Calculated properties

| compound | symmetry | system | theory | remark | result |
|---|---|---|---|---|---|
| In1 Mo1 O6 Sr2 | I4/mmm, No. 139 | - | r2SCAN+U | - | m*_DOS (electrons) 4.0 m_0; NC (300 K) 2e+20 cm^-3; CB1–CB2 separation within the CBM spin channel 0.14 eV; valence-band hole effective mass 5.8 m_0; valence-band density-of-states effective mass 5.8 m_0; valence band effective density of states Nv at 300 K 3.5e+20 cm^-3 |
| S4 Sc1 Y3 | Cmmm, No. 65 | - | r²SCAN | - | elastic constant C44 28.9 GPa; elastic constant C55 106 GPa; elastic constant C66 28.2 GPa |
| Ca2Ru2CAs2 | C2/m | - | r²SCAN | - | ΔHf -0.72 eV per atom |
| α-AgAlO2 | - | - | r²SCAN | - | elastic constant C11 318 GPa; elastic constant C12 90.7 GPa; elastic constant C13 67.3 GPa; elastic constant C33 509 GPa; elastic constant C44 16.9 GPa; elastic constant C14 2.3 GPa |
| Ag2InGaS4 | I-4 | temperature: 600, bands: hse06, doping: 19 | r2SCAN's bands fitted to HSE06's (with spin-orbit coupling) | - | Eg used (HSE06+SOC, < 0 for band overlap) 1.83 eV |
| In2 Ni3 Te2 | R-3m, No. 166 | - | r²SCAN | - | net spin magnetic moment including spin–orbit interaction 0.35 μB per formula unit |
| Hf1 Mo1 O4 | C2/m, No. 12 | - | r2SCAN+U | - | shear modulus μ 101 GPa; Young modulus 264 GPa |
| Co1 Ta2 | I4/mcm, No. 140 | -1% (001) biaxial strain | PET-OMAD-S (machine-learned potential) | without LO-TO splitting | ω_max(Γ) 286 1/cm |
| Ba4 In1 Mg3 | P4/mmm, No. 123 | - | r²SCAN | - | orbital-resolved DOS at EF for Ba 5d (eV⁻¹ per Ba atom) 0.90; orbital-resolved DOS at EF for In 5s (eV⁻¹ per In atom) 0.039; orbital-resolved DOS at EF for In 5p (eV⁻¹ per In atom) 0.92 |
| Ce1 O3 Sr1 | Pnma, No. 62 | - | r²SCAN | - | cell volume per atom 15.9 Å3/atom |
| PbAl2O4 | Ama2 | (010) surface, ending in half a plane of O over Pb | r²SCAN | - | outward relaxation of surface O atoms relative to the slab center -0.06 Å |
| NiAs-type BaO | - | - | HSE06 | - | cell volume per atom 20.4 Å3/atom |
| Cs2 O4 Rb1 V1 | P2_1/m, No. 11 | - | r²SCAN | - | E_hull 4 meV atom⁻¹; cohesive energy 4.62 eV per atom; density 4.24 g/cm³ |
| Ca1 Pd1 | Cmcm, No. 63 | - | PBEsol | - | bulk modulus B0 54 GPa |
| a-Al0.64P0.25B0.11Ox | - | - | r²SCAN | a learned potential made the glass | εs 6.280 |
| Br6 Li2 Pb1 Sn1 | Pm, No. 6 | - | HSE06 | - | calculated band-gap energy 3.40 eV |